Simulation summary

Ca₂CsCl₅ in Immm, no. 71 | r2SCAN+rVV10 | electron effective mass m_n* (density of states) 0.79 mₑ | effective density of states in the conduction band at 300 K 1.8e+19 per cm³ | E_CB2 − E_CB1 0.60 eV | valence-band hole effective mass 8.8 mₑ | hole DOS mass m_dh 10 mₑ | VB effective density of states at 300 K 8.2e+20 per cm³
Pu₂RbSbS₈ in Cm, no. 8 | r2SCAN+rVV10 | electron effective mass m_n* (density of states) 11 mₑ | effective density of states in the conduction band at 300 K 8.8e+20 per cm³ | E(next same-spin CB) − E(lowest CB) 0.03 eV | separation between the spin-up and spin-down conduction band minima 1.24 eV | valence-band hole effective mass 1.4 mₑ | hole DOS mass m_dh 1.5 mₑ
C₁₄H₂₆NiO₆ in P1̄, no. 2 | r2SCAN+rVV10 | electron effective mass m_n* (density of states) 13 mₑ | effective density of states in the conduction band at 300 K 1.2e+21 per cm³ | E(next same-spin CB) − E(lowest CB) 0.04 eV | separation between the spin-up and spin-down conduction band minima 0.00 eV | valence-band hole effective mass 28 mₑ | hole DOS mass m_dh 8.5 mₑ
NdPr₂Tl₃Te₆ in C2/m, no. 12 | r2SCAN+rVV10 | electron effective mass m_n* (density of states) 2.0 mₑ | effective density of states in the conduction band at 300 K 7e+19 per cm³ | E_CB2 − E_CB1 0.25 eV | valence-band hole effective mass 0.23 mₑ | hole DOS mass m_dh 0.22 mₑ | VB effective density of states at 300 K 2.5e+18 per cm³
titanium(IV) oxide (TiO₂) in C2/m, no. 12 | r2SCAN meta-GGA | electron effective mass m_n* (density of states) 2.5 mₑ | effective density of states in the conduction band at 300 K 1e+20 per cm³ | E_CB2 − E_CB1 0.20 eV | valence-band hole effective mass 1.5 mₑ | hole DOS mass m_dh 2.4 mₑ | VB effective density of states at 300 K 9.5e+19 per cm³ [expt.: TiO2 (anatase, I41/amd): hole mass 0.8 m_e (298 K)]
FeOF₃ in P1̄, no. 2 | r2SCAN+U+rVV10 | electron effective mass m_n* (density of states) 31 mₑ | effective density of states in the conduction band at 300 K 4.4e+21 per cm³ | E(next same-spin CB) − E(lowest CB) 0.00 eV | hole DOS mass m_dh 44 mₑ | VB effective density of states at 300 K 7.4e+21 per cm³ | spacing between the uppermost valence band and the next one of like spin 0.02 eV
Ba₄GeN₄ in P1̄, no. 2 | r2SCAN meta-GGA | electron effective mass m_n* (density of states) 1.5 mₑ | effective density of states in the conduction band at 300 K 4.6e+19 per cm³ | E_CB2 − E_CB1 0.09 eV | valence-band hole effective mass 2.8 mₑ | hole DOS mass m_dh 4.8 mₑ | VB effective density of states at 300 K 2.6e+20 per cm³
BaGeS₃ in P2₁/c, no. 14 | r2SCAN+rVV10 | electron effective mass m_n* (density of states) 0.78 mₑ | effective density of states in the conduction band at 300 K 1.7e+19 per cm³ | E_CB2 − E_CB1 0.03 eV | valence-band hole effective mass 1.4 mₑ | hole DOS mass m_dh 1.6 mₑ | VB effective density of states at 300 K 4.9e+19 per cm³
AgGeTeO₆ in C2/c, no. 15 | r2SCAN meta-GGA | electron effective mass m_n* (density of states) 4.8 mₑ | effective density of states in the conduction band at 300 K 2.6e+20 per cm³ | E(next same-spin CB) − E(lowest CB) 0.00 eV | valence-band hole effective mass 2.5 mₑ | hole DOS mass m_dh 4.7 mₑ | VB effective density of states at 300 K 2.5e+20 per cm³
AuPdRb₂O₄ in Amm2, no. 38 | r2SCAN meta-GGA | electron effective mass m_n* (density of states) 12 mₑ | effective density of states in the conduction band at 300 K 9.8e+20 per cm³ | E(next same-spin CB) − E(lowest CB) 0.02 eV | separation between the spin-up and spin-down conduction band minima 1.68 eV | valence-band hole effective mass 1.5 mₑ | hole DOS mass m_dh 2.5 mₑ
C₁₅H₁₁ClO₂ in P2₁, no. 4 | r2SCAN+rVV10 | electron effective mass m_n* (density of states) 4.3 mₑ | effective density of states in the conduction band at 300 K 2.3e+20 per cm³ | E_CB2 − E_CB1 0.04 eV | valence-band hole effective mass 7.9 mₑ | hole DOS mass m_dh 8.7 mₑ | VB effective density of states at 300 K 6.5e+20 per cm³
NaNiInCl6 in P-31c | r2SCAN+U | electron effective mass m_n* (density of states) 17 mₑ | effective density of states in the conduction band at 300 K 1.8e+21 per cm³ | E(next same-spin CB) − E(lowest CB) 0.00 eV | separation between the spin-up and spin-down conduction band minima 0.60 eV | valence-band hole effective mass 6.6 mₑ | hole DOS mass m_dh 13 mₑ
FeCo₂GeO₆ in R3, no. 146 | r2SCAN+U | electron effective mass m_n* (density of states) 18 mₑ | effective density of states in the conduction band at 300 K 1.9e+21 per cm³ | E(next same-spin CB) − E(lowest CB) 0.08 eV | valence-band hole effective mass 6.9 mₑ | hole DOS mass m_dh 12 mₑ | VB effective density of states at 300 K 1e+21 per cm³
NpS₂ in Fm3̄m, no. 225 | r2SCAN meta-GGA | electron effective mass m_n* (density of states) 23 mₑ | effective density of states in the conduction band at 300 K 2.8e+21 per cm³ | E(next same-spin CB) − E(lowest CB) 0.07 eV | separation between the spin-up and spin-down conduction band minima 0.85 eV | valence-band hole effective mass 2.8 mₑ | hole DOS mass m_dh 9.1 mₑ
C₂₂H₈F₈I₄ in P1̄, no. 2 | r2SCAN+rVV10 | electron effective mass m_n* (density of states) 2.1 mₑ | effective density of states in the conduction band at 300 K 7.4e+19 per cm³ | E_CB2 − E_CB1 0.09 eV | valence-band hole effective mass 5.1 mₑ | hole DOS mass m_dh 5.2 mₑ | VB effective density of states at 300 K 2.9e+20 per cm³
Li3Tl3PtO8 in R-3m | r2SCAN meta-GGA | electron effective mass m_n* (density of states) 0.57 mₑ | effective density of states in the conduction band at 300 K 1.1e+19 per cm³ | E_CB2 − E_CB1 1.86 eV | valence-band hole effective mass 3.8 mₑ | hole DOS mass m_dh 5.4 mₑ | VB effective density of states at 300 K 3.1e+20 per cm³